Sc4Zn3Si (R-3m), (10-10) surface, 6.7 Å film / r2SCAN+D3(BJ) / density of states within about 0.2 eV of the Fermi level: 0.792 states/eV per atom
MoAlOCl4 (C2/m) / r²SCAN / density of states within about 0.2 eV of the Fermi level: 0.294 states/eV per atom / spin polarisation near the Fermi level: -57.74 %